1. MgPdPt2O6 in Cmmm, electrons: HSE06 with spin–orbit coupling Seebeck coefficient S at T = 600 K and doping concentration 1e+18 cm⁻³ -743 μV/K, Seebeck coefficient S at T = 600 K and doping concentration 1e+19 cm⁻³ -545 μV/K, Seebeck coefficient S at T = 600 K and doping concentration 1e+20 cm⁻³ -350 μV/K, Seebeck coefficient S at T = 600 K and doping concentration 1e+21 cm⁻³ -179 μV/K
2. BaCa3Zn2 in P4mm, (100) surface, ending in Ca2Zn over BaCaZn: r²SCAN WF 3.01 eV